| compound | space group | functional | result |
|---|---|---|---|
| hexagonal WMoVC3 | #174 | r²SCAN | volume of the conventional unit cell (Z = 1) 59.97 Å³ |
| tetragonal RbSr2Nb3O10 | #123 | r²SCAN | volume of the conventional unit cell (Z = 1) 235.7 Å³ |
| orthorhombic Ni4Ru3Al | #47 | GGA-PBEsol | volume of the conventional unit cell 95.05 Å³; number of atoms in the cell 8 |
| monoclinic Y6ScInN8 | #10 | r²SCAN | volume of the conventional unit cell (16 atoms) 224.2 Å³ |
| La3Pd3ZnP2 | P63/mmc | r²SCAN | volume of the conventional unit cell 393.5 Å³; number of formula units Z 2 |
| spinel ZnFe2O4 | Fd-3m | r²SCAN | volume of the conventional unit cell (56 atoms) 597.5 Å³; volume per atom 10.67 Å³ |
| cubic barium yttrium oxide | #227 | GGA-PBEsol | volume of the conventional unit cell (Z = 8) 965.3 Å³ |
| Mg5Mn2O7 | I4/mmm | r²SCAN | volume of the conventional unit cell (28 atoms) 273.8 Å³; volume per atom 9.780 Å³ |
| trigonal Rb4Hf2B7N7F12 | #143 | r²SCAN | volume of the conventional unit cell 487.4 Å³; number of atoms in the cell 32; volume per atom 15.23 Å³ |
| tetragonal LiBa2CuO4 | #123 | HSEsol | volume of the conventional unit cell (8 atoms) 117.5 Å³ |
| orthorhombic La2Al3Si4 | #64 | r²SCAN | volume of the conventional unit cell (Z = 4) 713.5 Å³; volume per atom 19.82 Å³ |
| tetragonal Pb4Ga4GeS12 | #114 | vdW-DF2 | volume of the conventional unit cell 1116 Å³; number of formula units Z 2 |